Simulation summary

Crystal & Symmetry & Functional & Remark & Result \\
\hline
Fe7Ni16B6(101) slab & No. 139 & r2SCAN & on (101), next to Fe and Ni & dissociative adsorption barrier of gas-phase H2O (r2SCAN) 0.00 eV; dissociation barrier of adsorbed H2O (r2SCAN) 0.60 eV; ETS for H2O dissociation in r2SCAN 0 eV; r²SCAN co-adsorption energy of adjacent H2O fragments -1.35 eV \\
C18H15N3O & P21 & r²SCAN+rVV10 & - & E_f 0.04 eV atom⁻¹ \\
VSSe & No. 186 & rVV10 & - & lowest zone-centre optic mode frequency (negative when imaginary) 26.95 cm^-1 \\
EuTl3 & No. 221 & r2SCAN & - & C_abs/V of a small sphere in water (400–700 nm) 20 μm²/μm³; C_abs/V of a small sphere in water (700–1350 nm) 2.2 μm²/μm³ \\